| Formula | Symmetry | Theory | Remark | Result |
|---|---|---|---|---|
| In₂PmKI₆ | #146 | r2SCAN+rVV10 | 4f levels left out | convex hull distance ΔE_hull 67 meV/atom; ρ 4.30 g cm⁻³; E_form (SOC) -1.131 eV/atom |
| Rb4Np3PuS8 | R-3m | r2SCAN+rVV10 | - | convex hull distance ΔE_hull 0.0 meV/atom; atomisation energy per atom 4.84 eV/atom; ρ 5.64 g cm⁻³; E_form (SOC) -1.894 eV/atom |
| Ga₂SeO₆ | #136 | DFT (r2SCAN) | - | convex hull distance ΔE_hull 60 meV/atom; atomisation energy per atom 4.17 eV/atom; ρ 6.03 g cm⁻³ |
| Pb2CuCl6 | P21/c | r2SCAN+rVV10 | - | convex hull distance ΔE_hull 13 meV/atom; atomisation energy per atom 3.25 eV/atom; ρ 5.20 g cm⁻³; E_form (SOC) -1.159 eV/atom |
| C₆H₈Cl₃NO | #14 | r2SCAN+rVV10 | - | convex hull distance ΔE_hull 184 meV/atom; atomisation energy per atom 4.39 eV/atom; ρ 1.59 g cm⁻³ |
| PtBa₃O₄ | #139 | DFT (r2SCAN) | - | convex hull distance ΔE_hull 44 meV/atom; atomisation energy per atom 5.18 eV/atom; ρ 7.65 g cm⁻³; E_form (SOC) -2.284 eV/atom |
| MnCaLiH₈ | #82 | DFT (r2SCAN) | - | convex hull distance ΔE_hull 20 meV/atom; atomisation energy per atom 2.61 eV/atom; ρ 1.99 g cm⁻³ |
| kukharenkoite-(La) (Ba₂LaC₃O₉F) | - | DFT (r2SCAN) | - | convex hull distance ΔE_hull 0.0 meV/atom; atomisation energy per atom 6.22 eV/atom; ρ 4.66 g cm⁻³ |
| GaEuRb₂Si₄O₁₂ | #15 | DFT (r2SCAN) | - | convex hull distance ΔE_hull 0.0 meV/atom; atomisation energy per atom 5.83 eV/atom; ρ 3.73 g cm⁻³ |
| PaFrTe₃ | #221 | r2SCAN+rVV10 | - | convex hull distance ΔE_hull 0.0 meV/atom; ρ 6.69 g cm⁻³; E_form (SOC) -1.135 eV/atom |
| TiCr₃Mg₂S₈ | #166 | DFT (r2SCAN) | - | convex hull distance ΔE_hull 27 meV/atom; atomisation energy per atom 4.34 eV/atom; ρ 3.15 g cm⁻³ |
| Sn₂BaTl₂S₄ | #12 | r2SCAN+rVV10 | - | convex hull distance ΔE_hull 76 meV/atom; atomisation energy per atom 3.77 eV/atom; ρ 5.75 g cm⁻³; E_form (SOC) -0.836 eV/atom |